C2/m HgCdO2(100) on Pnma SrGd2O4(001); r2SCAN+rVV10; W$_{sep}$: 1.19 J/m^2; closest atomic contact across the interface: 2.16 Å; dipole-induced potential shift at the interface: -0.0272 eV
CuBS$_{2}$ (110) on an Y$_{2}$SiO$_{5}$ (20$\bar{1}$) substrate; r2SCAN+rVV10; W$_{sep}$: 0.720 J/m^2; closest atomic contact across the interface: 1.41 Å; dipole-induced potential shift at the interface: 0.842 eV
Ti$_{2}$N (110) on a Ni$_{3}$Sn$_{4}$ (20$\bar{1}$) substrate; r2SCAN+rVV10; W$_{sep}$: 3.72 J/m^2; closest atomic contact across the interface: 2.38 Å; contact potential difference Φ(film) − Φ(substrate): -1.02 eV
Ni$_{2}$Si (100) on a SrWO$_{4}$ (112) substrate; r2SCAN+rVV10 (remark: this method failed a lab check: work of separation); W$_{sep}$: 1.10 J/m^2
Sb(0001) on GeO2(110) (rutile structure); r2SCAN+rVV10 (remark: this method failed a lab check: a work of adhesion's change between two substrates); W$_{sep}$: 0.44 J/m^2; work of adhesion W$_{ad}$ (at most 2γ_metal): 0.44 J/m^2; angle of contact: 63 deg
Bi (0001) on a Bi$_{2}$Se$_{3}$ (0001) substrate; r2SCAN+rVV10 (remark: this method failed a lab check: work of separation); W$_{sep}$: 0.32 J/m^2
Fm-3m CoSi2(110) on C2/c VS4(010); r2SCAN+rVV10 (remark: this method failed a lab check: work of separation); W$_{sep}$: 1.01 J/m^2
tetragonal BaTiO$_{3}$ (100) on a SrMg$_{2}$Bi$_{2}$ (0001) substrate; r2SCAN+rVV10; W$_{sep}$: 1.34 J/m^2; closest atomic contact across the interface: 2.03 Å
Hf (0001)/Ni$_{2}$Si (210) stack; r2SCAN+rVV10 (remark: this method failed its lab check); W$_{sep}$: 4.42 J/m^2; work of adhesion W$_{ad}$ (at most 2γ_metal): 4.33 J/m^2; angle of contact: 0 deg
GeSe (100) on a Ca$_{4}$Bi$_{2}$O (001) substrate; r2SCAN+rVV10; W$_{sep}$: 0.65 J/m^2; closest atomic contact across the interface: 2.99 Å; dipole-induced potential shift at the interface: 0.55 eV
P42/mnm IrO2(110) on I4/mmm SnF4(001); r2SCAN+rVV10 (remark: this method failed a lab check: work of separation); W$_{sep}$: 0.436 J/m^2
PtSn (10$\bar{1}$1) on a RbLuS$_{2}$ (0001) substrate; r2SCAN+rVV10 (remark: this method failed a lab check: work of separation); W$_{sep}$: 0.45 J/m^2